r2SCAN-L gives Sb2S2Te in I4/mmm a cell volume V (Z = 2) of 257.5 Å³.

SevenNet-l3i5 (machine-learned potential) predicts that Fe5CdO8 in F-43m has a cell volume V of 668.3 Å³ and a number of formula units Z of 4.

PBE predicts that Cu3Zn2 in R-3m has a cell volume V (hexagonal axes, 15 atoms) of 195.3 Å³ and a volume per atom of 13.02 Å³.

HSE06 gives LaPTe in P2_1/m a cell volume V (12 atoms) of 337.3 Å³.